First-principles data

[DFT-PBE] AuBe5-type HfNi5: conventional cell volume = 297.6 Å³, number of atoms in the cell = 24
[rVV10] 1T-tantalum ditelluride (P-3m1): conventional cell volume = 84.51 Å³, number of atoms in the cell = 3
[DFT-PBEsol] Mg2SbN (R-3m): conventional cell volume (hexagonal axes, 12 atoms) = 198.8 Å³
[hybrid DFT (HSE06)] BaGaIO6 (P312): conventional cell volume (Z = 1) = 133.8 Å³
[DFT (r2SCAN)] Pb2Hg4Se3S3 (P1): conventional cell volume = 353.6 Å³, number of formula units Z = 1
[DFT-PBEsol] Pt2HgCoO4 (P2/m): conventional cell volume (Z = 1) = 97.36 Å³
[r2SCAN+rVV10] BaRhIn (P2_1/c): conventional cell volume = 342.8 Å³, number of formula units Z = 4, volume per atom = 28.57 Å³
[MS1] CsAgHgSe2 (I-4m2): conventional cell volume = 298.1 Å³, number of atoms in the cell = 10
[DFT (r2SCAN)] HfZr3Sb2P2 (P3m1): conventional cell volume = 168.9 Å³, number of formula units Z = 1
[r2SCAN+D3(BJ)-ATM] AsSBr (P2_1/m): conventional cell volume = 154.6 Å³, number of formula units Z = 2
[MS2] YCuC (P4_2/mmc): conventional cell volume = 94.14 Å³, number of formula units Z = 2, volume per atom = 15.69 Å³
[DFT (r2SCAN)] CsSr2Nb3O10 (P4/mmm): conventional cell volume = 239.7 Å³, number of atoms in the cell = 16